DFT results

1. Ag(100) on an Al4CO4(010) substrate, coincidence cell 2: r2SCAN+rVV10 with HSE06 band edges (remark: this method failed a lab check: a barrier's change between two metals on one substrate) n-type Schottky barrier 1.63 eV, p-type Schottky barrier 3.58 eV
2. BiZrTaO6 (P-31c), at 300 K: r²SCAN frequency at 50% cumulative lattice thermal conductivity for 100 nm grains 138 cm^-1, frequency at 90% cumulative lattice thermal conductivity for 100 nm grains 415 cm^-1
3. ordered CaSe0.75S0.25 (P4/mmm, No. 123), electrons: r2SCAN+SOC maximum power factor divided by relaxation time at 300 K 11 ×10¹⁰ W/(m K² s), maximum power factor divided by relaxation time at 600 K 29 ×10¹⁰ W/(m K² s), maximum power factor divided by relaxation time at 900 K 53 ×10¹⁰ W/(m K² s)
4. AgCd3Zr3F20 (P63/m, No. 176): HSE06 max. abs. magnetic moment per Ag atom (within atomic spheres) 0.60 μ_B
5. ordered MgTe0.25Se0.5S0.25 (P-4m2, No. 115): r²SCAN formation enthalpy -1.39 eV atom⁻¹
6. LaCuTe2 (P21/c, No. 14): r2SCAN+rVV10 me* 0.34 m_e
7. VF2 (P-3m1): r2SCAN+U+rVV10 calculated minimum direct energy gap 2.88 eV
8. Li2BaSi (Pmmn, No. 59), holes: HSE06+SOC S (900 K, doping 1e+18 cm⁻³) 16 μV K⁻¹, S (900 K, doping 1e+19 cm⁻³) 19 μV K⁻¹, S (900 K, doping 1e+20 cm⁻³) 51 μV K⁻¹, S (900 K, doping 1e+21 cm⁻³) 48 μV K⁻¹
9. GaAl6P4As3 (R3m, No. 160): r2SCANh calculated lowest direct bandgap 2.580 eV
10. NiSb(10-10) on top of NiF2(110): r2SCAN+rVV10 (remark: this method failed a lab check: work of separation) work of separation W_sep 0.50 J m-2
11. Ba8IrPt3 (R-3m, No. 166): r2SCAN+rVV10 (remark: metallic, and in good metals electrons carry most of the heat) bulk-to-shear modulus ratio 2.24, longitudinal wave speed cL 2.01 km s⁻¹, speed of sound (transverse waves) 1.06 km s⁻¹, mean acoustic wave velocity 1.19 km s⁻¹, Debye temperature 100 K, amorphous limit of the lattice thermal conductivity 0.19 W m⁻¹ K⁻¹
12. zinc-blende Si0.5Ge0.5 (F-43m, No. 216), P-for-Ge substitution complexed with a Sn-for-Ge substitution, long-range-ordered alloy: HSE06 (remark: P_Ge–Sn_Ge(+1) can rearrange into a lower defect; shallow levels aren't counted) charge state stable across the entire band gap 1 e